Simulation summary

Compound; Symmetry; Theory; Result
orthorhombic Sc6Co5; Immm; r2SCAN; "signed spin polarisation of the current (majority +, minority −) 0.00 %; lowest plasma frequency ω_p along any direction 1.67 eV; largest principal plasma frequency 2.84 eV; resistivity scaling figure of merit ρ_0 × λ 29.3 10⁻¹⁶ Ω m²; ρ_0λ along the optimal transport axis 23.7 10⁻¹⁶ Ω m²; worst-axis ρλ product 51.0 10⁻¹⁶ Ω m²"
cubic Ba2BiMgO6; Fm-3m; r²SCAN+rVV10; "signed spin polarisation of the current (majority +, minority −) -100 %; root-mean-square band velocity at E_F 1.45 10⁵ m/s; lowest plasma frequency ω_p along any direction 1.54 eV; resistivity scaling figure of merit ρ_0 × λ 34.2 10⁻¹⁶ Ω m²; ρ_0λ along the optimal transport axis 34.2 10⁻¹⁶ Ω m²; worst-axis ρλ product 34.2 10⁻¹⁶ Ω m²"
BiSn2O6; P42/mnm; r2SCAN; "signed spin polarisation of the current (majority +, minority −) 0.00 %; lowest plasma frequency ω_p along any direction 1.12 eV; largest principal plasma frequency 2.54 eV; resistivity scaling figure of merit ρ_0 × λ 34.8 10⁻¹⁶ Ω m²; ρ_0λ along the optimal transport axis 25.5 10⁻¹⁶ Ω m²; worst-axis ρλ product 130.9 10⁻¹⁶ Ω m²"
rhombohedral Li2Pd2Ge; R-3m; r2SCAN; "signed spin polarisation of the current (majority +, minority −) 0.00 %; lowest plasma frequency ω_p along any direction 5.22 eV; largest principal plasma frequency 6.95 eV; resistivity scaling figure of merit ρ_0 × λ 10.7 10⁻¹⁶ Ω m²; ρ_0λ along the optimal transport axis 9.5 10⁻¹⁶ Ω m²; worst-axis ρλ product 14.4 10⁻¹⁶ Ω m²"